Computed values

Task: estimate the r2SCAN result for rhombohedral NaPdH₂ (R-3m).
Answer: heat of formation -0.08 eV per atom

Q: What does PBE give for CaZrSi2 (Amm2)?
A: The heat of formation is -0.58 eV per atom.

Q: What does r2SCAN give for tetragonal VGa₃ (I4/mmm)?
A: The heat of formation is -0.19 eV per atom.

Q: What does r2SCAN give for monoclinic MgAg₅Zn₄ (P2₁)?
A: The heat of formation is -0.10 eV per atom.

Task: estimate the r2SCAN+rVV10 result for hexagonal KSr₅Pt₆ (P-6m2).
Answer: heat of formation -0.70 eV per atom

Q: What does r2SCAN give for NaGe3P3 (Pmc21)?
A: The heat of formation is -0.22 eV per atom.

Task: estimate the r2SCAN+rVV10 result for monoclinic KAsH₂ (C2).
Answer: heat of formation -0.30 eV per atom

Q: What does r2SCAN+U give for wurtzite cobaltous oxide?
A: The heat of formation is -1.23 eV per atom.
In the lab, CoO (cubic, Fm-3m) shows a formation enthalpy of -237.9 kJ/mol (298.15 K).

Q: What does r2SCAN give for K2Se3 (Cmc21)?
A: The heat of formation is -0.95 eV per atom.

Q: What does r2SCAN give for cubic CaRu₃C (Pm-3m)?
A: The heat of formation is 0.16 eV per atom.

Q: What does r2SCAN+rVV10 give for MgSO4 (Cmcm)?
A: The heat of formation is -2.18 eV per atom.
Measurements on it find a formation enthalpy of -1284.9 kJ/mol (298 K).

Task: estimate the r2SCAN+rVV10 result for hexagonal CdSb₂Se (P6₃mc).
Answer: heat of formation -0.25 eV per atom

Task: estimate the optB88-vdW result for CdTa2O6 (C2/m).
Answer: heat of formation -2.90 eV per atom

Q: What does PBE give for tetragonal CsNi₅InSe₂ (P4/mmm)?
A: The heat of formation is -0.37 eV per atom.

Task: estimate the r2SCAN+rVV10 result for Rb6OTe2 (P-31m).
Answer: heat of formation -1.01 eV per atom

Q: What does r2SCAN give for cubic thallium tantalum selenide (I-43m)?
A: The heat of formation is -0.71 eV per atom.

Task: estimate the r2SCAN+rVV10 result for orthorhombic In₃ICl₂ (Cmcm).
Answer: heat of formation -0.79 eV per atom

Task: estimate the r2SCAN result for ThUAs2 (P4/mmm).
Answer: heat of formation -1.39 eV per atom

Task: estimate the r2SCAN result for tetragonal YInAl₂ (P4/mmm).
Answer: heat of formation -0.43 eV per atom

Q: What does HSE06 give for hexagonal lithium triniobate (P-62m)?
A: The heat of formation is -2.64 eV per atom.

Task: estimate the MACE-MPA-0 (machine-learned potential) result for orthorhombic MoPt (Pmma).
Answer: heat of formation -0.33 eV per atom

Q: What does r2SCAN give for orthorhombic PbAl₂S₄ (Cccm)?
A: The heat of formation is -1.12 eV per atom.

Task: estimate the r2SCAN+U result for orthorhombic Co₃MnO₄ (Cmmm).
Answer: heat of formation -1.41 eV per atom

Q: What does PBEsol give for SrPd2In2 (I4/mmm)?
A: The heat of formation is -0.55 eV per atom.

Q: What does vdW-DF-cx give for SrCaCu2O4 (I4/mmm)?
A: The heat of formation is -1.87 eV per atom.

Task: estimate the r2SCAN result for Cs2ScInF6 (Fm-3m).
Answer: heat of formation -3.30 eV per atom

Task: estimate the r2SCAN result for monoclinic NbWGe₂Si₂ (C2/m).
Answer: heat of formation -0.21 eV per atom

Task: estimate the r2SCAN+D4 result for rhombohedral La₄GeTeS₂Br₂ (R3m).
Answer: heat of formation -2.04 eV per atom

Task: estimate the r2SCAN+U result for cubic rubidium hexafluorohafnate(IV) (Fm-3m).
Answer: heat of formation -3.66 eV per atom

Task: estimate the HSE06 result for orthorhombic calcium tellurite (Pnma).
Answer: heat of formation -1.95 eV per atom
Experiment gives CaTeO3 (phase not stated) a formation enthalpy of -1123 kJ/mol.

Q: What does PBE give for tetragonal Ga₄SiSe₄ (I-4)?
A: The heat of formation is -0.48 eV per atom.

Task: estimate the r2SCAN+rVV10 result for rhombohedral PbReO₄I (R3).
Answer: heat of formation -1.47 eV per atom